First-principles data

- Co₂FeRhSe₆ (R3): DFT-r2SCAN ρλ product along the least favorable axis 60.2 ×10⁻¹⁶ Ω m², degree of spin polarization of the current -33 %
- Rb₂HgO₂ (001) [I4/mmm] with a NaScO₂ (101̄4) [R3̄m] overlayer: r2SCAN+rVV10 W_sep 0.314 J/m2, minimum distance across the interface d_min 2.28 Å, interface dipole (ID) 2.26 eV
- GeO₂/Ge(001) interface containing Cl interstitials, sheet concentration of 1.55×10¹⁴ atoms/cm²: DFT-r2SCAN (remark: another sort of site lies lower; a nearly equal site gives another shift; an idealized interface; this method failed its lab check) energy of segregation from the germanium interior to the interface -2.01 eV
- VRe2O9 (Cmc21): r2SCAN+U+rVV10 total magnetic moment per atom 0.00 μ_B/atom
- CsCr(NH3)6(ClO4)2Cl2 (R-3): r2SCAN+U+rVV10 ΔE_hull 406 meV atom⁻¹, D_calc 2.26 g/cm3
- Ba₂Pt₄GaSn₃ (P4̄m2): DFT-r2SCAN average Bader volume per Ba atom 25.1 Å³, average Bader volume per Pt atom 26.6 Å³, average Bader volume per Ga atom 16.9 Å³, average Bader volume per Sn atom 20.7 Å³
- CaMg₁₄Ti (Pm): DFT-r2SCAN 3d-projected local density of states at the Fermi level per eV per calcium atom 0.64, 3d-projected local density of states at the Fermi level per eV per titanium atom 1.10
- K₂Sn₂S₅ (C2/c): r2SCANh theoretical band-gap energy 2.46 eV [measured: band gap = 2.36 eV (monoclinic)]
- Rb₄ICl₃ (I4/mmm): r2SCAN+rVV10 E_f -2.10 eV/atom
- RbCoVCl₆ (C2): r2SCAN+U+rVV10 DOS effective mass md* of the conduction band 6.1 m0, 300 K effective density of conduction-band states NC 3.8e+20 per cm³, energy of the next same-spin conduction band above the lowest conduction band 1.26 eV, energy offset to the CBM of the other spin channel 1.22 eV, mh* 8.8 m0, valence band DOS mass 4.3 m0
- Ta₂O₅ (Cmmm), under an applied pressure of 9 GPa: optPBE-vdW frequency of the lowest Γ-point optical mode (negative values denote imaginary frequencies) -37.53 cm⁻¹
- LaFeSe₃ (Pnma), ferromagnetic (001) planes stacked antiferromagnetically: DFT-r2SCAN electronic DOS in a window of about ±0.4 eV centered on the Fermi energy 0.370 states/eV per atom, maximum local spin moment 3.596 Bohr magnetons, energy relative to the ferromagnetically initialized state -130.3 meV per Fe atom
- TaRu₂Au (P4/mmm): DFT-r2SCAN mean imaginary part of the interband dielectric function from 800 to 2500 nm 28
- stannite-type Cu₂CdSiTe₄, In at the Cd position (In_Cd): r2SCAN+rVV10 with HSE06 band edges ε(+1/0) − Ev 1.14 eV, Ec − ε(+1/0) 0.15 eV, ε(0/-1) − Ev 1.22 eV, Ec − ε(0/-1) 0.07 eV
- Si₃N₄ (0001) [P6₃/m] with a Ti₅Si₃ (0001) [P6₃/mcm] overlayer: r2SCAN+rVV10 minimum distance across the interface d_min 2.10 Å, interface dipole (ID) -1.23 eV
- MgZnSSe (R3m): DFT-PBEsol E_f -0.99 eV/atom
- NbAu₃ (P4/mmm): DFT-r2SCAN elastic stiffness constant C11 214 GPa, elastic stiffness constant C12 135 GPa, elastic stiffness constant C13 147 GPa, elastic stiffness constant C33 207 GPa, elastic stiffness constant C44 53.3 GPa, elastic stiffness constant C66 32.4 GPa
- La2CoPtN (P4/mmm): DFT-r2SCAN plasma frequency ωp 3.47 eV, rms electron group velocity at EF 5.31 ×10⁵ m/s, ρ·λ 22.4 ×10⁻¹⁶ Ω m², minimum plasma frequency 3.16 eV, plasma frequency along the direction where it is highest 4.02 eV, ρλ product along the best axis 17.2 ×10⁻¹⁶ Ω m²
- ZnO, Sn at the Zn position paired with an O vacancy (Sn_Zn–V_O): DFT-HSE06 (remark: Sn_Zn–v_O(+4) may not be converged) pairing energy for (Sn_Zn-V_O)⁺⁴ from Sn_Zn⁺² + V_O⁺² (> 0 is attractive) -2.12 eV
- La₃Pt₂Ga₄ (C2/m): DFT-r2SCAN interband part of Im ε(ω) at a photon energy of 3 eV 10, interband part of Im ε(ω) at a photon energy of 5 eV 7.8
- C₁₉H₁₅ClN₂O (P1̄): r2SCAN+rVV10 electron effective mass in a direction tilted 5 degrees from the a axis 3.1 m0, me* at 5° from b 14 m0
- Ti₂SSe₂Te (P3m1): r2SCAN+D3(BJ) frequency of the lowest Γ-point optical mode (negative values denote imaginary frequencies) 28.63 cm⁻¹
- C2H6N2O (P21/c): DFT-HSE06 theoretical lowest direct bandgap 6.76 eV, theoretical band-gap energy (incl. SOC) 6.65 eV
- β-Mn₃Al₉Si: DFT-r2SCAN D_calc 3.90 g/cm3, signed distance to the hull of all other phases (positive above) -19 meV atom⁻¹, E_coh 3.83 eV/atom, density of states at the Fermi level 0.38 per eV per atom